{"formula": "cubic KTO", "sg": "Pm3̄m, No. 221", "case": "initial structure: P4mm", "xc": "MS2", "remark": "doubtful: it includes the strain energy of another functional's geometry", "energy relative to the Pm-3m structure [meV/atom]": -0.04}